Computed values

[r2SCAN meta-GGA] Pd2Y2Zn15 in R-3m: yttrium 4d occupation number per atom = 2.8, occupied Y 4d band centre relative to E_F = -2.17 eV, palladium 4d occupation number per atom = 9.5, occupied Pd 4d band centre relative to E_F = -3.13 eV, zinc 3d occupation number per atom = 10, occupied Zn 3d band centre relative to E_F = -7.69 eV
[r2SCAN+rVV10] Ce3Rb3Se8Th in R-3m: rubidium 4p occupation number per atom = 6.0, band center ε_4p − E_VBM of occupied Rb states = -11.61 eV, cerium 5d occupation number per atom = 1.7, cerium 4f occupation number per atom = 1.2, band center ε_4f − E_VBM of occupied Ce states = -0.24 eV, thorium 6d occupation number per atom = 2.3
[r2SCAN meta-GGA] SrPt2Zn in R-3m: platinum 5d occupation number per atom = 9.3, occupied Pt 5d band centre relative to E_F = -3.12 eV, zinc 3d occupation number per atom = 10, occupied Zn 3d band centre relative to E_F = -7.38 eV
[r2SCAN meta-GGA] TeTi2 in C2/m: titanium 3d occupation number per atom = 3.0, occupied Ti 3d band centre relative to E_F = -1.38 eV, tellurium 5s occupation number per atom = 1.7, occupied Te 5s band centre relative to E_F = -12.40 eV, tellurium 5p occupation number per atom = 4.4, occupied Te 5p band centre relative to E_F = -4.12 eV
[r2SCAN meta-GGA] CaCl18Cs2Ta6 in R-3: cesium 5p occupation number per atom = 6.0, band center ε_5p − E_VBM of occupied Cs states = -8.68 eV, tantalum 5d occupation number per atom = 3.5, band center ε_5d − E_VBM of occupied Ta states = -3.17 eV, chlorine 3p occupation number per atom = 5.4, band center ε_3p − E_VBM of occupied Cl states = -4.52 eV
[r2SCAN meta-GGA] CFeLa2Mg in P4/mmm: carbon 2p occupation number per atom = 3.4, occupied C 2p band centre relative to E_F = -2.48 eV
[r2SCAN meta-GGA] ClGdO3Se in Pnma: gadolinium 5d occupation number per atom = 1.2, band center ε_5d − E_VBM of occupied Gd states = -2.61 eV, gadolinium 4f occupation number per atom = 7.1, band center ε_4f − E_VBM of occupied Gd states = -2.54 eV, selenium 4p occupation number per atom = 2.1, band center ε_4p − E_VBM of occupied Se states = -4.54 eV
[r2SCAN meta-GGA] Pt4Sr2Zn5 in Fmmm: platinum 5d occupation number per atom = 9.4, occupied Pt 5d band centre relative to E_F = -3.03 eV, zinc 3d occupation number per atom = 10, occupied Zn 3d band centre relative to E_F = -7.37 eV